Simulation summary

| Crystal | Space group | Functional | Remark | Result |
|---|---|---|---|---|
| Sc2VS4Cl2 | I4/mmm | DFT (PBE) | another spin order may be lower | net moment per formula unit 1.00 μB |
| Ba7Ca16HgBr48 | P-31m | r2SCAN0 | - | total spin moment per formula unit 0.00 μB |
| FeCo2Ni | Fm-3m | DFT (r2SCAN) | - | net magnetic moment 7.13 μB per formula unit |
| Ce3Rh2Ga2 | Pbcm | DFT (r2SCAN) | - | total spin moment 0.00 μB/formula unit |
| CaO | P6_3/mmc | r2SCAN+rVV10 | - | net magnetic moment 0.00 μB per formula unit |
| ArThSn2O4 | P4/mmm | r2SCAN+rVV10 | - | total spin moment per formula unit 0.00 μB |
| Na2C2O4 | P21/c | DFT (r2SCAN) | - | net magnetic moment 0.00 μB/formula unit |
| MnPd3 | Pm-3m | DFT (PBE) | other calculations of this phase find no net moment | total magnetic moment per formula unit 4.37 μB |
| MnBe3 | P4/mmm | DFT (r2SCAN) | - | total spin moment per formula unit 0.00 μB |
| Li5InO4 | C2/m | r2SCAN+rVV10 | - | magnetic moment 0.00 μB per formula unit |
| TiV3O8 | P1 | r2SCAN+U | - | net moment per formula unit 3.0 μB |
| BaAuF | P4/nmm | r2SCAN+rVV10 | - | magnetic moment 0.00 μB per formula unit |
| BC3 | R-3m | r2SCAN+rVV10 | - | magnetic moment 0.00 μB/formula unit |
| Ca2BeWO6 | Fm-3m | DFT (r2SCAN) | - | total spin moment per formula unit 0.00 μB |
| NbCr4Al3 | P4/mmm | hybrid DFT (HSE06) | another spin order may be lower | total spin moment per formula unit 10.02 μB |
| Pt3Ir2PdNi6 | Pmm2 | GAM | another spin order may be lower | net moment 6.65 μB/formula unit |
| CsBO2 | R-3c | DFT (r2SCAN) | - | total magnetic moment 0.00 μB per formula unit |
| Cu3TeS3Cl | R3m | DFT (r2SCAN) | - | total magnetic moment per formula unit 0.00 μB |
| Be2Sn3Se3S3Cl4 | P2/m | DFT (r2SCAN) | - | net moment 0.00 μB/formula unit |
| BeTiF4 | I4_1/a | r2SCAN+U | the magnetic order is undecided | magnetic moment per formula unit 2.00 μB |
| Rb2MgCrF6 | Cmmm | r2SCAN+U | - | magnetic moment per formula unit 0.00 μB |
| Li2PtTe | F-43m | r2SCAN+rVV10 | - | total magnetic moment per formula unit 0.00 μB |
| CrFeAs2 | Pnnm | DFT (r2SCAN) | the magnetic order is undecided | net magnetic moment 5.58 μB/formula unit |
| AlCrW2O8 | P2/c | r2SCAN+U | - | net moment 0.00 μB per formula unit |